First-principles data

Compound, Symmetry, Functional, Remark, Heat of formation [eV per atom], experiment
CsMgH3, P63/mmc, r²SCANh, -, -0.34, -
tetragonal Cs2KCd2Br7, "I4/mmm, tetragonal", r²SCAN+rVV10, -, -1.54, -
rhombohedral Mn2FeTi3(PO4)6, "R3, rhombohedral", r²SCAN+U, -, -2.65, -
tetragonal Au2AgIn, "I4/mmm, tetragonal", DFT-HSE06, doubtful: it includes the strain energy of another functional's geometry, -0.14, -
Y3IrZn2Al3, P-62m, PET-OMat-S (machine-learned potential), -, -0.65, -
orthorhombic La2CoIr3B4C2, "C222, orthorhombic", r²SCAN-L, doubtful: it includes the strain energy of another functional's geometry, -0.57, -
triclinic UBr4Cl, "P-1, triclinic", r²SCAN+rVV10, -, -1.51, -
ZrTaV2Ge2, P4mm, r²SCAN-L, -, -0.51, -
BaWC2, P1, r²SCAN+rVV10, -, 0.03, -
hexagonal TiBiTe2, "P-6m2, hexagonal", rSCAN, -, -0.49, -
rhombohedral Ge2TiNbO6, "R3, rhombohedral", DFT-PBEsol, doubtful: it includes the strain energy of another functional's geometry, -2.13, -
Sc3Te4, I-43d, DFT (LDA), -, -1.12, -
monoclinic Cu2CdSiS4, "Pc, monoclinic", DFT-HSE06, -, -0.65, -
monoclinic Sr2PdGe2, "C2/m, monoclinic", DFT-r2SCAN, -, -0.73, -
tetragonal BeCu2SiS4, "I-42m, tetragonal", DFT-r2SCAN, -, -0.72, -
hexagonal Sc3Cu2In3, "P-62m, hexagonal", DFT-r2SCAN, -, -0.44, -
rhombohedral Pt3RhTe8, "R-3m, rhombohedral", r²SCAN+rVV10, -, -0.41, -
tetragonal Mg5AgAu2In2, "P4/mbm, tetragonal", DFT-r2SCAN, -, -0.29, -
monoclinic SrNiUS4, "P21/m, monoclinic", DFT-r2SCAN, -, -1.56, -
orthorhombic MoPt2GeSi2, "Pmc21, orthorhombic", DFT-r2SCAN, -, -0.55, -
Ga8N4As3Sb, P3m1, DFT-r2SCAN, -, -0.10, -
Ti4C2AsP, P-6m2, DFT-r2SCAN, -, -1.07, -
PaHTeSe, R3m, r²SCAN+rVV10, -, -1.11, -
orthorhombic NbIr5, "Cmmm, orthorhombic", MACE-MPA-0 (machine-learned potential), -, -0.34, -
ThSi2, P6/mmm, r²SCAN+D4, -, -0.65, "formation enthalpy = -174.1 kJ/mol (hexagonal, 298 K)"
trigonal Li3HF2, "P-3m1, trigonal", DFT-HSE06, doubtful: it includes the strain energy of another functional's geometry, -2.18, -
tetragonal lanthanum copper oxysulfide, "P4/nmm, tetragonal", DFT-r2SCAN, -, -2.27, -
rhombohedral Ti2BiS, "R3m, rhombohedral", DFT-r2SCAN, -, -0.84, -
orthorhombic hafnium monosilicide, "Cmcm, orthorhombic", rMS-RPBEl, -, -0.79, HfSi (Pnma): formation enthalpy = -142 kJ/mol (298 K)
hexagonal V2CIn, "P63/mmc, hexagonal", RPA@r²SCAN, -, -0.41, -
Ta3CoB4, Pnma, DFT-r2SCAN, -, -0.71, -
tetragonal Co2Ag2Cu3, "I4mm, tetragonal", DFT-r2SCAN, -, 0.23, -